DFT results

Calculations on ordered Ga<sub>0.5</sub>Al<sub>0.5</sub>N (space group Pmm2, no. 25) with r²SCAN yield a static relative permittivity of 9.
With r²SCAN, we obtain for substitutional Se on Ge or Si sites at the Si<sub>0.5</sub>Ge<sub>0.5</sub>/Ge(001) interface (incorporated dose: 1.55x10^14 at/cm2) (remark: the alloy is an ordered stand-in) a total energy with the impurity replacing Ge in the interior of Ge minus that with it at the main interface site of 0.19 eV, a substitutional dopant energy in the sixth germanium atomic layer from the interface, referenced to the primary interface site of 0.19 eV, an energy difference ΔE (substitutional site in the 3rd Ge atomic plane minus main interfacial site) of 0.18 eV, an energy difference ΔE (substitutional site in the 2nd Ge atomic plane minus main interfacial site) of 0.15 eV, a ΔE vs. main interface site (Ge site, atomic layer 1 of Ge) of 0.15 eV and an energy change on moving the impurity from the main interface site to the Si site in the first atomic layer of Si<sub>0.5</sub>Ge<sub>0.5</sub> of 0.14 eV.
With r2SCAN with HSE06 band edges, we obtain for a sulfur-on-silicon antisite in Cu<sub>2</sub>SiS<sub>3</sub> (space group Cmc2<sub>1</sub>, no. 36) a number of unpaired electrons in the 0 charge state of 0.00, a number of unpaired electrons in the -1 charge state of 1 and a number of unpaired electrons in the -2 charge state of 0.00.
Calculations on MgSe/Cd<sub>0.75</sub>Mg<sub>0.25</sub>S<sub>0.5625</sub>Se<sub>0.4375</sub>, (001) orientation, at the in-plane lattice constant of MgS<sub>0.5625</sub>Te<sub>0.4375</sub> with HSE06 + spin-orbit coupling yield a conduction band discontinuity ΔE<sub>c</sub> (positive if higher in the second layer) of -0.968 eV, a valence band discontinuity ΔE<sub>v</sub> (positive if higher in the first layer) of -0.360 eV, a calculated E<sub>g</sub>(first layer) of 3.466 eV and a calculated E<sub>g</sub>(second layer) of 2.138 eV.
With r²SCAN, we obtain for W<sub>5</sub>RuIr<sub>6</sub> (space group Immm, no. 71) a ruthenium electric field gradient (V<sub>zz</sub>) of 1.46 ×10²¹ V/m², a size of the Ru NMR quadrupolar coupling C<sub>Q</sub> of 16.3 MHz and a Ru NQR frequency ν<sub>NQR</sub> (highest line) of 4.73 MHz.
Calculations on oxygen at the phosphorus position in Na<sub>4</sub>HgP<sub>2</sub> (space group R-3m, no. 166) (optimal growth conditions for forming the defect) with r2SCAN+rVV10 with HSE06 band edges (remark: further charges may be stable) yield an E<sub>form</sub> (E<sub>F</sub> at midgap) of 2.64 eV.
Calculations on Mo<sub>2</sub>VSe<sub>6</sub> (space group C2/m, no. 12) with optB88-vdW (remark: doubtful: it includes the strain energy of another functional's geometry) yield an enthalpy of formation of -0.6 eV per atom.
With PET-MAD-S 1.6 (machine-learned potential), we obtain for PdSnF6 (space group R-3) (+0.75% biaxial strain in the (0001) plane) (remark: without LO-TO splitting) a top zone-centre optical mode of 528 1/cm.
Calculations on DyPtGa (space group Pnma) with r²SCAN yield an intraband plasma frequency Ω<sub>p</sub> of 4.2 eV, a root mean square electron velocity on the Fermi surface of 0.51 ×10⁶ m/s, a density of states at the Fermi level for both spins of 0.50 per eV per atom, a λ<sub>ep</sub> of 0.53, an electron–phonon transport coupling constant λ<sub>tr</sub> of 0.53 and a median phonon energy weighted by α_tr²F(ω)/ω of 9.8 meV.
With r²SCAN, we obtain for Ni4GaSi (space group Pmc21) an elastic stiffness C11 of 329 GPa, an elastic stiffness C12 of 167 GPa, an elastic stiffness C13 of 144 GPa, an elastic stiffness C22 of 337 GPa, an elastic stiffness C23 of 123 GPa and an elastic stiffness C33 of 292 GPa.
Calculations on La<sub>3</sub>Ni<sub>2</sub>Si<sub>3</sub> (space group Cmcm, no. 63) with r²SCAN yield an Im ε<sub>inter</sub> at ħω = 0.5 eV of 49, an Im ε<sub>inter</sub> at ħω = 0.75 eV of 38, an Im ε<sub>inter</sub> at ħω = 1 eV of 27, an Im ε<sub>inter</sub> at ħω = 1.25 eV of 23, an Im ε<sub>inter</sub> at ħω = 1.5 eV of 18 and an Im ε<sub>inter</sub> at ħω = 2 eV of 15.
Calculations on Au<sub>3</sub>ScO<sub>6</sub> (space group P-1, no. 2) with r2SCAN + spin-orbit coupling (remark: The undoped crystal's own electrons and holes change the coefficient by 10 μV/K or more up to 10¹⁸ per cm³ at 900 K, and the second set's often at heavier doping and lower temperature too. Those values hang on the gap, and on giving electrons and holes the same relaxation time. r2SCAN usually makes a gap too narrow. HSE06 gives these bands a gap of 2.52 eV) yield a Seebeck coefficient at zero doping and 600 K with 1/τ(E) ∝ DOS(E) of 402 μV/K and a Seebeck coefficient at zero doping and 900 K with 1/τ(E) ∝ DOS(E) of 60 μV/K.